Simulation summary

* Co1 Fe2 Pt3 (space group Cmmm, orthorhombic): r²SCAN μ_Co 2.17 μ_B
* Hf1 Mo1 O9 Ti1 (space group P4mm, tetragonal): SevenNet-l3i5 (machine-learned potential) (remark: doubtful: it relaxed to a cell whose proportions differ from the given one's by over 8%; without LO-TO splitting) top zone-centre optical mode 1064 cm-1
* TiWB2 (space group Pmc21), (010) surface, 13.4 Å film: r²SCAN surface energy σ 4.14 J/m²
* La₂SiO₅(010) (P2₁/c)/ZnTe(110) (F4̄3m) heterojunction: r²SCAN+rVV10 with HSE06 band edges valence band offset (film relative to the substrate) -2.11 eV, conduction band offset (film relative to the substrate) 2.10 eV
* Ag1 S1 Se1 Y1 (space group P2₁, monoclinic): r²SCAN (remark: without LO-TO splitting) top zone-centre optical mode 285 cm-1
* K1 Na2 O15 Si6 Y1 (space group Imma, orthorhombic), Na(K) center, in the growth that favours it most: r²SCAN with HSE06 band edges E_form (EF at midgap) 0.05 eV
* Al2 Mo1 Ti3 (space group P4/mmm, tetragonal): PET-MAD-S 1.6 (machine-learned potential) elastic stiffness coefficient c44 71.33 GPa, VRH Poisson's ratio 0.289, isotropic aggregate VP 6.281 km s⁻¹, transverse wave speed cT in a polycrystalline solid 3.424 km s⁻¹, Debye temperature from elastic wave velocities 450.4 K
* Bi2 S2 Se1 (space group Immm, orthorhombic), electrons as charge carriers: r²SCAN with spin–orbit coupling (remark: The undoped crystal's own electrons and holes change the coefficient by 10 μV/K or more up to 10¹⁹ per cm³ at 600 K and up to 10¹⁹ at 900 K, and the second set's often at heavier doping and lower temperature too. Those values hang on the gap, and on giving electrons and holes the same relaxation time. r2SCAN usually makes a gap too narrow. HSE06 gives these bands a gap of 0.41 eV) maximum PF/τ at 300 K 9.3 ×10¹⁰ W/(m K² s), maximum PF/τ at 600 K 25 ×10¹⁰ W/(m K² s), maximum PF/τ at 900 K 45 ×10¹⁰ W/(m K² s)
* Ge1 O5 Sr3 (space group P4/ncc, tetragonal), Srᵢ center, in the growth that favours it most: r²SCAN with HSE06 band edges (remark: further charges may be stable) E_form (EF at midgap) 4.03 eV
* amorphous Ge–Si–Se (8 at.% Ge, 34 at.% Si and 58 at.% Se): r²SCAN with HSE06's shift (remark: a learned potential made the glass; this method failed a lab check: Tauc gap, between like materials) computed E_Tauc 2.130 eV
* Fe2 H2 Hf1 Mg1 Si2 (space group P4mm, tetragonal), (001) surface plane: PBEsol surface energy σ 1.12 J/m²
* Sc4Pd2CuAu (space group R-3m): r²SCAN interband part of Im ε(ω) at a photon energy of 0.5 eV 41, interband part of Im ε(ω) at a photon energy of 0.75 eV 16, interband part of Im ε(ω) at a photon energy of 1 eV 8.9, interband part of Im ε(ω) at a photon energy of 1.25 eV 6.5, interband part of Im ε(ω) at a photon energy of 1.5 eV 7.0, interband part of Im ε(ω) at a photon energy of 2 eV 4.8
* Ag1 Na4 O6 Te1 (space group C2/c, monoclinic): r²SCAN 2p-projected electron count per O site in the occupied bands 5.1, mean energy of the filled oxygen 2p states measured from the valence band edge -2.82 eV
* CaCuAu4Ga2 (space group R-3m): r²SCAN spectral extent of optical hyperbolicity 0.00 eV, average interband contribution to Im(ε) in the 800–2500 nm range 34
* Cr2 Na3 Se6 Zr1 (space group C2/m, monoclinic): r²SCAN magnetic polarization J 0.31 T, spin polarization of the density of states at the Fermi level 100 %
* C₁₀H₅BrCl₂N₂ (space group P2₁, monoclinic): r²SCAN+rVV10 bulk modulus B0 13 GPa
* BaCdSb2 (space group I4/mmm), (105) surface, ending in Sb over Cd and, on the other side, ending in Cd over Sb: r²SCAN+rVV10 surface energy averaged over both terminations 0.57 J/m², average of the principal surface stresses (mean of both faces, tension positive) 0.3 N/m
* As1 Mn1 Se1 (space group Pmn2₁, orthorhombic): r²SCAN mean Mn Bader volume 12.0 Å³, mean As Bader volume 23.8 Å³, mean Se Bader volume 25.7 Å³
* C10H6Cl6CoN2 (space group P-4b2): r²SCAN+rVV10 3d-projected electron count per Co site in the occupied bands 7.3, mean energy of the filled cobalt 3d states measured from the valence band edge -1.96 eV, 2p-projected electron count per C site in the occupied bands 2.7, mean energy of the filled carbon 2p states measured from the valence band edge -6.06 eV, 2p-projected electron count per N site in the occupied bands 3.5, mean energy of the filled nitrogen 2p states measured from the valence band edge -5.26 eV
* Ir1 Rh3 Zr4 (space group I4/mmm, tetragonal): r²SCAN density of states at the Fermi level 0.83 per eV per atom
* Ga2 La1 Pd4 Y1 (space group Pmc2₁, orthorhombic): r²SCAN bulk resistivity times mean free path along the axis where the product is largest 36.4 ×10⁻¹⁶ Ω m²
* La2Mg4RhPd (space group Amm2): r²SCAN formation energy from the elements -0.51 eV atom⁻¹
* Ba6 Cu1 Ir1 (space group R3̄, rhombohedral): r²SCAN shear modulus G 6.6 GPa, Young's modulus (Y) 16.8 GPa, ν 0.27, mass density 4.45 g/cm³, inverse volume compressibility 11.9 GPa, elastic anisotropy (universal index) 0.84
* HgₓPb₁₋ₓTe (x = 0.939) (space group F4̄3m, cubic), configurationally random alloy: r²SCAN+rVV10 (remark: The cell didn't keep the structure that is given, since its atoms moved up to 2.0 Å from their sites, so its values are those of a distorted form; The semilocal gap was 0.24 eV narrower at other k-points than at the end members' valleys, so the gap is too wide by about that) average length of the mercury–tellurium bonds in this structure 2.84 Å, average length of the lead–tellurium bonds in this structure 3.20 Å
* AgInGa4Te8 (space group C2): r²SCAN+rVV10 maximum phonon frequency 232 cm-1, highest LO phonon frequency at Γ 232 cm-1, average phonon wavenumber 120 cm-1, Debye temperature from the first moment of the phonon density of states 231 K, maximum phonon gap 18 cm-1, zero-point energy 22.4 meV per atom
* α-BeI₂, O(I) center: r²SCAN+rVV10 with HSE06 band edges (remark: further charges may be stable) number of unpaired spins in charge state 0 1, number of unpaired spins in charge state -1 0.00
* Ag2 Cd1 S4 Si1 (space group I4̄2m, tetragonal): r²SCAN with spin–orbit coupling ni at 900 K 1.1e+16 cm^-3
* filled skutterudite CaFe₄Sb₁₂: r²SCAN density of states N(E) averaged over approximately EF ± 0.4 eV 0.426 states/eV per atom, spin polarization P close to the Fermi level -81.93 %, maximum local spin moment 0.793 μ_B
* C₁₄H₂₀CoN₁₀O₈ (space group P1̄, triclinic): r²SCAN+rVV10 cobalt electric field gradient (Vzz) -12.3 ×10²¹ V/m², Co quadrupolar asymmetry parameter ηQ 0.35, magnitude of CQ(Co) 125 MHz, maximum cobalt nuclear quadrupole resonance (NQR) frequency 26.4 MHz
* Li3 Pa1 S6 Sc2 (space group C2/m, monoclinic): r²SCAN magnetization M 0.00 Bohr magnetons per atom
* amorphous HfO2, holes trapped by the film itself: HSE06 (remark: this method missed its lab check; a learned potential made the glass; only 2 of 6 sites gave a value) standard deviation of the site distribution of vertical levels for the +2 to +1 transition, referenced to the valence band top 0.18 eV
* Cs3CoBr5 (space group I4/mcm): r²SCAN+U+rVV10 convex hull distance ΔE_hull 0.0 meV per atom, mass density 4.19 g/cm³